Crystal, Theory, Remark, Result
Pb(111)/single-layer MoTe2 junction, r²SCAN+rVV10, -, Wad (unrelaxed) 0.416 J m-2; interfacial separation d_int 3.462 Å; work function Φ of the contact 3.911 eV; vacuum level (VL) shift due to the added sheet 0.292 eV
Fe(110)/single-layer MoSi2N4 junction, r²SCAN+rVV10, -, Wad (unrelaxed) 0.447 J m-2; interfacial separation d_int 3.16 Å; work function Φ of the contact 4.81 eV; vacuum level (VL) shift due to the added sheet -0.984 eV
W(110)/single-layer SnSe junction, r²SCAN+rVV10, the sheet didn't stay whole, Wad (unrelaxed) 3.581 J m-2; work function Φ of the contact 4.970 eV; vacuum level (VL) shift due to the added sheet 0.209 eV
monolayer MoSSe (Se side down) on Td-MoTe2, r²SCAN+rVV10, -, Wad (unrelaxed) 0.273 J m-2; interfacial separation d_int 3.52 Å; work function Φ of the contact 4.64 eV; vacuum level (VL) shift due to the added sheet 0.809 eV
Rh(100)/single-layer MoS2 junction, r²SCAN+rVV10, -, Wad (unrelaxed) 1.90 J m-2; interfacial separation d_int 2.17 Å; work function Φ of the contact 5.20 eV; vacuum level (VL) shift due to the added sheet -0.172 eV
Tl(10-10)/single-layer MoS2 junction, r²SCAN+rVV10, -, Wad (unrelaxed) 0.457 J m-2; interfacial separation d_int 2.91 Å; work function Φ of the contact 3.66 eV; vacuum level (VL) shift due to the added sheet 0.832 eV
Al(100)/single-layer GaSe junction, r²SCAN+rVV10, -, Wad (unrelaxed) 0.272 J m-2; interfacial separation d_int 3.55 Å; work function Φ of the contact 4.43 eV; vacuum level (VL) shift due to the added sheet -0.0794 eV
monolayer arsenene on NbC(100), r²SCAN+rVV10, -, Wad (unrelaxed) 0.857 J m-2; interfacial separation d_int 2.799 Å; work function Φ of the contact 3.721 eV; vacuum level (VL) shift due to the added sheet 0.190 eV